Calculated properties

Task: estimate the r2SCAN with HSE06 band edges result for S-site N in Sc2O2S (space group P63/mmc).
Answer: no. of unpaired e⁻ (charge 0) 1 and no. of unpaired e⁻ (charge -1) 0.00

Task: estimate the r2SCAN+rVV10 result for P-31m Ta2N(0001) covered by Pa-3 PdSb2(111).
Answer: W_sep 3.28 J m-2 and minimum interfacial distance 2.54 Å

Q: What does HSE06 + SOC give for BaZnPF (space group P4/nmm)?
A: The undoped a-axis Seebeck coefficient at 600 K is -419 μV/K, the undoped a-axis Seebeck coefficient at 900 K is -258 μV/K, the intrinsic Seebeck coefficient along the c axis at 600 K is -1044 μV/K and the intrinsic Seebeck coefficient along the c axis at 900 K is -692 μV/K.

Q: What does hybrid DFT (HSE06) give for O vacancy in BaSi(PO4)2 (space group C2/m) (site 4i at 0.32 0 0.88) (remark: further charges may be stable)?
A: The charge-state transition level (2+/0) referenced to the VBM is 2.71 eV, the charge-state transition level (2+/0) under the CBM is 4.68 eV, the charge-state transition level (0/2−) referenced to the VBM is 6.86 eV and the charge-state transition level (0/2−) under the CBM is 0.54 eV.

Q: What does DFT (r2SCAN) give for SrPd2As2 (space group I4/mmm)?
A: The average QTAIM charge of Sr is 1.46 e, the average QTAIM charge of Pd is -0.37 e and the average QTAIM charge of As is -0.36 e.

Task: estimate the DFT (r2SCAN) result for CaTiO3 (space group P21/c).
Answer: root-mean-square displacement of Ca along one axis at 298 K 0.088 Å, root-mean-square displacement of Ti along one axis at 298 K 0.069 Å and root-mean-square displacement of O along one axis at 298 K 0.090 Å

Q: What does r2SCAN+rVV10 give for a small electron polaron in SnSiSe3 (space group P21/c) (remark: no self-trapped carrier was found)?
A: The polaron self-trapping energy is 0.00 eV.

Task: estimate the r2SCAN+rVV10 result for CaAc2TlN (space group P4/mmm).
Answer: calculated VBM–CBM gap 0.0 eV